Computed values

With r2SCAN+rVV10, we obtain for TaO2Br (Cmcm) a density of 7.11 g/cm³, an energy above competing phases of -15 meV/atom and a cohesive energy of 6.41 eV/atom.